{"compound": "Ba2LuO6Sb", "space_group": "Fm-3m, #225", "method": "DFT (r2SCAN)", "heat capacity C_v at 50 K [J/(mol K)]": 48, "heat capacity C_v at 100 K [J/(mol K)]": 108, "heat capacity C_v at 200 K [J/(mol K)]": 173, "heat capacity C_v at 298 K [J/(mol K)]": 205, "heat capacity C_v at 600 K [J/(mol K)]": 236, "heat capacity C_v at 1000 K [J/(mol K)]": 244}
{"compound": "AlGa4Zn5", "space_group": "Pmmn, #59", "method": "DFT (r2SCAN)", "hull distance [meV/atom]": 82, "atomisation energy per atom [eV per atom]": 2.15, "D(E_F) [per eV per atom]": 0.27, "bare electronic specific heat coefficient γ [mJ/(mol K²)]": 6.5, "theoretical density [g/cc]": 6.34}
{"compound": "O6PdSe2", "space_group": "P21/c, #14", "method": "DFT (r2SCAN)", "S_vib at 50 K [J/(mol K)]": 14.4, "S_vib at 100 K [J/(mol K)]": 46.8, "S_vib at 200 K [J/(mol K)]": 114.3, "S_vib at 298 K [J/(mol K)]": 171.9, "S_vib at 600 K [J/(mol K)]": 302.4, "S_vib at 1000 K [J/(mol K)]": 411.3}
{"compound": "CrFe3Al2", "space_group": "Cmmm", "method": "DFT (r2SCAN)", "hull distance [meV/atom]": 162, "atomisation energy per atom [eV per atom]": 4.16, "D(E_F) [per eV per atom]": 0.62, "bare electronic specific heat coefficient γ [mJ/(mol K²)]": 8.82, "theoretical density [g/cc]": 6.25}
{"compound": "Al2O3-P2O5-SiO2-B2O3 glass (molar ratio 26:18.7:37.4:17.9)", "method": "r2SCAN+rVV10", "remark": "a learned potential made the glass", "S_vib(300 K) [k_B per atom]": 1.70, "zero-point vibrational energy (ZPVE) [meV/atom]": 107}
{"compound": "CoNiV4Se8", "space_group": "P-1", "method": "PBEsol+DMFT", "Sommerfeld coefficient γ [mJ/(mol K²)]": 62.16}
{"compound": "CoCu2O3", "space_group": "Pmmn, #59", "method": "harmonic phonons (r2SCAN, with PBEsol+U's Born charges)", "r2SCAN phonon entropy S_ph(298 K) [J/(mol K)]": 132.6, "constant-volume heat capacity at 298 K (r2SCAN, harmonic approximation) [J/(mol K)]": 123.0, "highest zone-centre mode frequency from r²SCAN, neglecting LO–TO splitting [1/cm]": 555, "most negative vibrational frequency with the r2SCAN meta-GGA (0 if all frequencies are real) [1/cm]": 0, "r2SCAN-calculated lowest optical vibrational frequency at Γ (minus sign for imaginary modes) [1/cm]": 82, "average phonon frequency ⟨ω⟩ calculated with r2SCAN [1/cm]": 300}
{"compound": "CHfScSn", "space_group": "P63mc, #186", "method": "DFT (r2SCAN)", "hull distance [meV/atom]": 46, "atomisation energy per atom [eV per atom]": 6.16, "D(E_F) [per eV per atom]": 0.24, "bare electronic specific heat coefficient γ [mJ/(mol K²)]": 2.28, "theoretical density [g/cc]": 8.30, "E_form (SOC) [eV per atom]": -0.845}
{"compound": "Cu2LaLuO6", "space_group": "R32, #155", "method": "PBEsol+DMFT", "Sommerfeld coefficient γ [mJ/(mol K²)]": 5.66}
{"compound": "β-Ga2Se3", "space_group": "Cc", "method": "r2SCAN, harmonic", "r2SCAN phonon entropy S_ph(298 K) [J/(mol K)]": 181.0, "highest zone-centre mode frequency from r²SCAN, neglecting LO–TO splitting [1/cm]": 284, "most negative vibrational frequency with the r2SCAN meta-GGA (0 if all frequencies are real) [1/cm]": 0, "r2SCAN-calculated lowest optical vibrational frequency at Γ (minus sign for imaginary modes) [1/cm]": 55, "average phonon frequency ⟨ω⟩ calculated with r2SCAN [1/cm]": 159, "E_ZPE (r2SCAN) [meV/atom]": 29.6, "observed": "Ga2Se3 (phase not stated): standard entropy = 192.1 J/(mol K) (298 K)"}
{"compound": "4H-silicon carbide (SiC)", "system": "5 GPa", "method": "DFT (PBEsol)", "wavenumber of the lowest-lying optical phonon at the Brillouin zone centre (negative if imaginary) [1/cm]": 188.3, "isotropically averaged linear thermal expansion coefficient (TEC) at 300 K [ppm/°C]": 1.976, "CTE perpendicular to c at 300 K [ppm/°C]": 1.935, "c-axis coefficient of thermal expansion (CTE) at 300 K [ppm/°C]": 2.056, "thermodynamic Grüneisen parameter γ_th at 300 K": 0.655, "Cp (300 K) [J/(mol K)]": 26.66, "observed": "SiC (4H, P63mc) at ambient pressure: linear thermal expansion coefficient = 4 10⁻⁶/K, linear thermal expansion coefficient = 4.2 10⁻⁶/K (in the basal plane), linear thermal expansion coefficient = 4.68 10⁻⁶/K (along c), heat capacity = 27.6 J/(mol K) (298 K); SiC (phase not stated) at ambient pressure: Grüneisen parameter = 0.76 (300 K)"}
{"compound": "CoGa2Ru", "space_group": "P4/mmm, #123", "method": "DFT (r2SCAN)", "hull distance [meV/atom]": 57, "atomisation energy per atom [eV per atom]": 4.45, "D(E_F) [per eV per atom]": 0.29, "bare electronic specific heat coefficient γ [mJ/(mol K²)]": 2.72, "theoretical density [g/cc]": 9.77}
{"compound": "Ir2La", "space_group": "Fd-3m, #227", "method": "DFT (r2SCAN)", "heat capacity C_v at 50 K [J/(mol K)]": 37.5, "heat capacity C_v at 100 K [J/(mol K)]": 60.9, "heat capacity C_v at 200 K [J/(mol K)]": 70.8, "heat capacity C_v at 298 K [J/(mol K)]": 72.9, "heat capacity C_v at 600 K [J/(mol K)]": 74.4, "heat capacity C_v at 1000 K [J/(mol K)]": 74.7}
{"compound": "B33 TiNi", "space_group": "Cmcm", "method": "DFT (r2SCAN)", "S_vib at 50 K [J/(mol K)]": 3.4, "S_vib at 100 K [J/(mol K)]": 15.4, "S_vib at 200 K [J/(mol K)]": 40.0, "S_vib at 298 K [J/(mol K)]": 57.8, "S_vib at 600 K [J/(mol K)]": 91.2, "S_vib at 1000 K [J/(mol K)]": 116.4, "observed": "TiNi (phase not stated): standard entropy = 53.14 J/(mol K) (298 K)"}
{"compound": "Cu2Sb(s)", "method": "DFT (r2SCAN)", "volume change relative to the constituent elements [%]": -11.05, "enthalpy of formation [kJ/mol]": 8.58, "energy above the convex hull of competing phases [kJ/mol]": 8.58, "tensile modulus [GPa]": 107.800, "bulk modulus B [GPa]": 101.8, "shear modulus (μ) [GPa]": 40.7}
{"compound": "Mg4NiZn3", "space_group": "P4/mmm", "method": "PBEsol+DMFT", "Sommerfeld coefficient γ [mJ/(mol K²)]": 7.248}
{"compound": "silver orthosilicate (Ag4SiO4)", "space_group": "P42/n, #86", "method": "DFT (r2SCAN)", "heat capacity C_v at 50 K [J/(mol K)]": 71.1, "heat capacity C_v at 100 K [J/(mol K)]": 107.1, "heat capacity C_v at 200 K [J/(mol K)]": 152.1, "heat capacity C_v at 298 K [J/(mol K)]": 177.3, "heat capacity C_v at 600 K [J/(mol K)]": 207.9, "heat capacity C_v at 1000 K [J/(mol K)]": 217.8}
{"compound": "NbZrGe2As2", "space_group": "P4mm", "system": "on the lattice of HfZrGe2As2", "method": "PBEsol+DMFT", "Sommerfeld coefficient γ [mJ/(mol K²)]": 3.924}
{"compound": "LaPdTl", "space_group": "P-62m, #189", "method": "DFT (r2SCAN)", "S_vib at 50 K [J/(mol K)]": 29.7, "S_vib at 100 K [J/(mol K)]": 69.3, "S_vib at 200 K [J/(mol K)]": 117.6, "S_vib at 298 K [J/(mol K)]": 147.0, "S_vib at 600 K [J/(mol K)]": 198.9, "S_vib at 1000 K [J/(mol K)]": 237.0}
{"compound": "Y5CoTe2", "space_group": "Pnma", "method": "r2SCAN+rVV10", "hull distance [meV/atom]": 23, "atomisation energy per atom [eV per atom]": 4.79, "D(E_F) [per eV per atom]": 0.62, "bare electronic specific heat coefficient γ [mJ/(mol K²)]": 11.68, "theoretical density [g/cc]": 5.97, "E_form (SOC) [eV per atom]": -0.822}
{"compound": "N2NiY2", "space_group": "I4/mmm, #139", "method": "PBEsol+DMFT", "Sommerfeld coefficient γ [mJ/(mol K²)]": 0.370}
{"compound": "CaHf5O11", "space_group": "Cmcm, #63", "method": "r2SCAN, harmonic", "r2SCAN phonon entropy S_ph(298 K) [J/(mol K)]": 369, "highest zone-centre mode frequency from r²SCAN, neglecting LO–TO splitting [1/cm]": 848, "most negative vibrational frequency with the r2SCAN meta-GGA (0 if all frequencies are real) [1/cm]": 0, "r2SCAN-calculated lowest optical vibrational frequency at Γ (minus sign for imaginary modes) [1/cm]": 37, "average phonon frequency ⟨ω⟩ calculated with r2SCAN [1/cm]": 341, "E_ZPE (r2SCAN) [meV/atom]": 63.5}
{"compound": "BaYRh4", "space_group": "F-43m", "method": "DFT (r2SCAN)", "hull distance [meV/atom]": 79, "atomisation energy per atom [eV per atom]": 5.05, "D(E_F) [per eV per atom]": 0.71, "bare electronic specific heat coefficient γ [mJ/(mol K²)]": 10.02, "theoretical density [g/cc]": 9.41}
{"compound": "NbTa3", "space_group": "Fm-3m, #225", "method": "DFT (r2SCAN)", "hull distance [meV/atom]": 10, "atomisation energy per atom [eV per atom]": 7.57, "D(E_F) [per eV per atom]": 1.27, "bare electronic specific heat coefficient γ [mJ/(mol K²)]": 12.00, "theoretical density [g/cc]": 14.62, "E_form (SOC) [eV per atom]": 0.002}
{"compound": "CoGa2Sc", "space_group": "Cmcm, #63", "method": "DFT (r2SCAN)", "hull distance [meV/atom]": 25, "atomisation energy per atom [eV per atom]": 4.11, "D(E_F) [per eV per atom]": 0.71, "bare electronic specific heat coefficient γ [mJ/(mol K²)]": 6.72, "theoretical density [g/cc]": 6.62}
{"compound": "As2CuTm", "space_group": "P4/nmm, #129", "method": "DFT (r2SCAN)", "hull distance [meV/atom]": 0.0, "D(E_F) [per eV per atom]": 0.19, "bare electronic specific heat coefficient γ [mJ/(mol K²)]": 1.80, "theoretical density [g/cc]": 8.78}
{"compound": "KSbClF3", "space_group": "Pbca", "method": "DFT (r2SCAN)", "heat capacity C_v at 50 K [J/(mol K)]": 50.4, "heat capacity C_v at 100 K [J/(mol K)]": 90.0, "heat capacity C_v at 200 K [J/(mol K)]": 121.8, "heat capacity C_v at 298 K [J/(mol K)]": 134.4, "heat capacity C_v at 600 K [J/(mol K)]": 145.2, "heat capacity C_v at 1000 K [J/(mol K)]": 148.2}
{"compound": "Au2RhZn3", "space_group": "P4/mmm, #123", "method": "DFT (r2SCAN)", "hull distance [meV/atom]": 27, "atomisation energy per atom [eV per atom]": 3.10, "D(E_F) [per eV per atom]": 0.24, "bare electronic specific heat coefficient γ [mJ/(mol K²)]": 3.42, "theoretical density [g/cc]": 12.93, "E_form (SOC) [eV per atom]": -0.325}
{"compound": "non-crystalline Fe79P21", "method": "DFT (r2SCAN)", "remark": "a learned potential made the glass", "S_vib(300 K) [k_B per atom]": 3.40, "zero-point vibrational energy (ZPVE) [meV/atom]": 40.1}
{"compound": "Al2CaIr2", "space_group": "P4/mbm, #127", "method": "DFT (r2SCAN)", "hull distance [meV/atom]": 66, "atomisation energy per atom [eV per atom]": 5.50, "D(E_F) [per eV per atom]": 0.26, "bare electronic specific heat coefficient γ [mJ/(mol K²)]": 3.00, "theoretical density [g/cc]": 9.81, "E_form (SOC) [eV per atom]": -0.776}
{"compound": "Au3Ca2Pd3", "space_group": "Pmmm, #47", "method": "DFT (r2SCAN)", "hull distance [meV/atom]": 8, "atomisation energy per atom [eV per atom]": 3.99, "D(E_F) [per eV per atom]": 0.16, "bare electronic specific heat coefficient γ [mJ/(mol K²)]": 3.04, "theoretical density [g/cc]": 11.46, "E_form (SOC) [eV per atom]": -0.647}
{"compound": "La4RhAgAu2", "space_group": "R-3m", "method": "DFT (r2SCAN)", "hull distance [meV/atom]": 66, "atomisation energy per atom [eV per atom]": 4.53, "D(E_F) [per eV per atom]": 0.89, "bare electronic specific heat coefficient γ [mJ/(mol K²)]": 16.72, "theoretical density [g/cc]": 9.27, "E_form (SOC) [eV per atom]": -0.678}